We ran r2SCAN meta-GGA on Cs2RbNpO5 (Immm, No. 71) and found that its average Bader volume of Cs is 34.8 Å^3, its average Bader volume of Rb is 27.8 Å^3, its average Bader volume of Np is 13.1 Å^3 and its average Bader volume of O is 16.4 Å^3.
When Ba6Zn2In (Immm, No. 71) is calculated with r2SCAN meta-GGA, the average Bader volume of Ba is 40.1 Å^3, the average Bader volume of Zn is 42.4 Å^3 and the average Bader volume of In is 67.4 Å^3.
When YSc2SnN (P4/mmm, No. 123) is calculated with r2SCAN meta-GGA, the average Bader volume of Y is 15.6 Å^3, the average Bader volume of Sc is 12.4 Å^3, the average Bader volume of Sn is 40.0 Å^3 and the average Bader volume of N is 15.2 Å^3.
We ran r2SCAN meta-GGA on BaAlGe3 (Fmm2) and found that its average Bader volume of Ba is 25.9 Å^3, its average Bader volume of Al is 11.7 Å^3 and its average Bader volume of Ge is 26.3 Å^3.
We ran r2SCAN meta-GGA on Zr2BeAs (P2_1/m, No. 11) and found that its average Bader volume of Zr is 16.3 Å^3, its average Bader volume of Be is 10.7 Å^3 and its average Bader volume of As is 24.8 Å^3.
We ran r2SCAN meta-GGA on Sr2CaTeO6 (Fm-3m) and found that its average Bader volume of Sr is 17.7 Å^3, its average Bader volume of Ca is 10.3 Å^3, its average Bader volume of Te is 8.0 Å^3 and its average Bader volume of O is 14.5 Å^3.
When Ti3NTe (Cmcm, No. 63) is calculated with r2SCAN meta-GGA, the average Bader volume of Ti is 11.4 Å^3, the average Bader volume of N is 12.2 Å^3 and the average Bader volume of Te is 28.8 Å^3.
We ran r2SCAN meta-GGA on In8Ga2Bi (C2/m) and found that its average Bader volume of In is 26.0 Å^3, its average Bader volume of Ga is 21.5 Å^3 and its average Bader volume of Bi is 33.6 Å^3.
When KCrSnS4 (Pm) is calculated with r2SCAN meta-GGA, the average Bader volume of K is 21.8 Å^3, the average Bader volume of Cr is 9.9 Å^3, the average Bader volume of Sn is 14.3 Å^3 and the average Bader volume of S is 28.9 Å^3.
We ran r2SCAN meta-GGA on PtZn3 (Pmmn) and found that its average Bader volume of Pt is 20.4 Å^3 and its average Bader volume of Zn is 11.9 Å^3.
We ran r2SCAN+rVV10 on Cs2Pd3USe6 (Fmmm, No. 69) and found that its average Bader volume of Cs is 37.4 Å^3, its average Bader volume of Pd is 21.1 Å^3, its average Bader volume of U is 20.1 Å^3 and its average Bader volume of Se is 31.2 Å^3.
We ran r2SCAN+U+rVV10 on FeOF3 (P-1, No. 2) and found that its average Bader volume of Fe is 7.3 Å^3, its average Bader volume of O is 15.6 Å^3 and its average Bader volume of F is 14.6 Å^3.